Computed values

## Sr3Mg2Ga4 in C2/m, monoclinic
DFT-r2SCAN results
DOS at the Fermi level: 0.47 per eV per atom